Simulation summary

## B$_{5}$Ca$_{3}$Dy$_{3}$O$_{15}$ (space group P6$_{3}$mc)
DFT (PBEsol) results
remark: 4f moments left out
net moment: 0.00 μB/formula unit

## B$_{2}$Li$_{4}$MnO$_{6}$ (space group Pnnm)
HSE06 hybrid DFT results
net moment: 0.00 μB/formula unit

## Ca$_{4}$O$_{19}$Ta$_{6}$ (space group I23)
r2SCANh results
net moment: 0.00 μB/formula unit

## CsF$_{6}$RbZr (space group P6$_{3}$mc)
r2SCAN meta-GGA results
net moment: 0.00 μB/formula unit